First-principles data

Task: estimate the rev-vdW-DF2 result for Ti2TaAlC2 in P63mc.
Answer: unit cell volume (12 atoms) 153.4 Å³

Task: estimate the r2SCAN meta-GGA result for Cs2Te in #194.
Answer: unit cell volume (6 atoms) 293.5 Å³

Task: estimate the HSE06+D3 result for Ga4Se3S in #187.
Answer: unit cell volume 732.5 Å³ and number of formula units Z 4

Task: estimate the r²SCAN+rVV10 result for L12 ZrPt3 in #221.
Answer: unit cell volume 64.73 Å³ and number of atoms in the cell 4

Task: estimate the HSE06+D3 result for C9H10As2 in #4.
Answer: unit cell volume 500.4 Å³ and number of formula units Z 2

Q: What does r²SCAN+rVV10 give for In8MoAs7S32 in #82?
A: The unit cell volume (96 atoms) is 2441 Å³ and the volume per atom is 25.43 Å³.

Task: estimate the r2SCAN meta-GGA result for NaSrCd2GeBi in #11.
Answer: unit cell volume 323.4 Å³ and number of atoms in the cell 12

Task: estimate the DFT (PBEsol) result for HfWN2 in #187.
Answer: unit cell volume (4 atoms) 42.52 Å³

Task: estimate the DFT (PBEsol) result for FeP2S4 in #12.
Answer: unit cell volume 222.4 Å³ and number of atoms in the cell 14

Q: What does PET-OMat-S (machine-learned potential) give for Sn4S2SeTe in #160?
A: The unit cell volume (hexagonal axes, 24 atoms) is 665.2 Å³.

Task: estimate the HSE06 hybrid DFT result for RaSb2O6 in #162.
Answer: unit cell volume 147.1 Å³ and number of atoms in the cell 9

Q: What does MACE-MPA-0 (machine-learned potential) give for ZrCrAl6 in #123?
A: The unit cell volume is 127.3 Å³ and the number of formula units Z is 1.

Q: What does r²SCAN+rVV10 give for Pt3TeS8 in #166?
A: The unit cell volume (hexagonal axes, Z = 3) is 754.6 Å³ and the volume per atom is 20.96 Å³.

Task: estimate the DFT (PBEsol) result for RhCoRu2Ni2 in Cm.
Answer: unit cell volume (24 atoms) 287.8 Å³

Q: What does r2SCAN meta-GGA give for Sr2SnMg2Se5 in #107?
A: The unit cell volume is 536.8 Å³ and the number of formula units Z is 2.

Task: estimate the DFT (PBE) result for WMoSiN in #25.
Answer: unit cell volume 51.81 Å³ and number of formula units Z 1